Computed values

Calculations on α-CsReO4 [I41/amd] with r²SCAN with spin–orbit coupling yield a valence-band spin splitting of 0.00 meV, a VB spin-splitting coefficient α of 0.00 eV Å, a conduction-band spin splitting of 0.00 meV and a conduction-band spin-splitting coefficient α of 0.00 eV Å.

With r²SCANh, we obtain for NaLuZnWO6 [P21] a total magnetic moment per atom of 0.00 μB/atom.

With r²SCAN+rVV10, we obtain for C9H12O5 [P21] an E above hull of 193 meV per atom, an E_coh per atom of 4.74 eV per atom and a theoretical density of 1.52 g/cc.

With DFT-r2SCAN, we obtain for Zr2CTe [P63/mmc] a heat of formation of -1.05 eV per atom.

With DFT-r2SCAN, we obtain for the (102) surface of Ru2Ge3 [P-4c2] (ending in half a plane of Ge over Ge and Ge) an electron work function of 4.57 eV.

Calculations on thortveitite-type Sc2Si2O7 with DFT-r2SCAN yield a theoretical density of 3.39 g/cc and an E_coh per atom of 6.83 eV per atom. When Sc2Si2O7 (C2/m) is measured, the density is 3.3 g/cm³ (thortveitite).

Calculations on MgGaAlSe2Te2 [C2] with DFT-r2SCAN yield a lowest zone-center optical phonon frequency (negative if imaginary) of 61.70 1/cm, an orientationally averaged electronic relative permittivity εr,∞ of 6.206 and an orientationally averaged refractive index in the long-wavelength limit of 2.491.

Calculations on CsTbCdSe3 [Cmcm] (at 600 K) with r²SCAN+rVV10 yield a 50% thermal conductivity accumulation frequency at 100 nm grain size of 41 1/cm and a 90% thermal conductivity accumulation frequency at 100 nm grain size of 125 1/cm.